DFT results

We ran WC on SnNiTe2 [No. 166] and found that its volume is 23.8 Å³ per atom. When IrFeNiO6 [No. 163] is calculated with r2SCAN+U, the site moments (Ni) is -1.59 μB, the site moments (Fe) is 3.87 μB, the site moments (Ir) is 0.75 μB and the site moments (O) is 0.20 μB.